DFT results

DFT-PBEsol run on As2CrGa2 (Ibam) (remark: another spin order may be lower) finished: net moment = 1.90 μB/formula unit
r²SCAN+rVV10 run on SnGe4Te5 (R3m) finished: magnetic moment = 0.00 μB per formula unit
DFT-r2SCAN run on Rh2CuZn3 (Cmmm) finished: magnetic moment = 0.00 μB/formula unit
DFT-r2SCAN run on Au2IrO5Pt2 (Pm) (remark: the magnetic order is undecided) finished: net magnetic moment = 0.13 μB/formula unit
DFT-r2SCAN run on Ba2CuO6Os (I4/mmm) finished: magnetic moment = 2.57 μB/formula unit
DFT-r2SCAN run on CoFeNi2 (P4/mmm) finished: magnetic moment per formula unit = 5.98 μB
DFT-r2SCAN run on Au2Be3Ca4N4 (Amm2) finished: total magnetization = 0.00 μB per formula unit
DFT-r2SCAN run on CuY3 (Pnma) finished: total spin moment per formula unit = 0.6 μB
WC run on Au3MnS4 (I-42m) (remark: another spin order may be lower) finished: net moment = 2.07 μB/formula unit
DFT-r2SCAN run on LiRh4SbAs2 (P4/mmm) finished: magnetic moment = 0.00 μB per formula unit
DFT-PBEsol run on Ga2GdIr6Y3 (R3m) (remark: another spin order may be lower) finished: total magnetic moment = 7.02 μB/formula unit
DFT-r2SCAN run on CdHgMg2 (Fm-3m) finished: total spin moment = 0.00 μB per formula unit
PBE+U run on Fe3Na4O8V (C2/m) (remark: another spin order may be lower) finished: net moment per formula unit = 12.99 μB
DFT-r2SCAN run on HfPd (Pm-3m) finished: total magnetic moment = 0.00 μB/formula unit
r²SCANh run on Li3RbS4Ti (I222) finished: total magnetic moment per formula unit = 0.00 μB
TPSS run on B4Mn (Pnnm) (remark: other calculations of this phase find no net moment) finished: magnetic moment = 0.60 μB/formula unit
r²SCAN+U run on O10U2Y3 (C2/m) (remark: the magnetic order is undecided) finished: total spin moment per formula unit = 1.00 μB
r²SCAN+U run on Br6InNpRb2 (P21/c) finished: total magnetic moment = 4.0 μB/formula unit
DFT-r2SCAN run on NbNi2Ti (Pmmn) finished: total magnetic moment = 0.00 μB/formula unit
DFT-r2SCAN run on Fe5Ni3Pt2 (R-3m) (remark: another spin order may be lower) finished: total spin moment per formula unit = 18.74 μB
DFT (LDA) run on F6RbRe (Fm-3m) (remark: another spin order may be lower) finished: total magnetization = 2.0 μB per formula unit
DFT-HSE06 run on LaCrSe3 (R-3) finished: magnetic moment = 0.00 μB per formula unit
DFT-r2SCAN run on CuNb2O6 (P-1) (remark: not the ground state) finished: total magnetic moment = 1.00 μB/formula unit
LAK run on spinel LiO4Ti2 finished: total magnetization = 0.68 μB per formula unit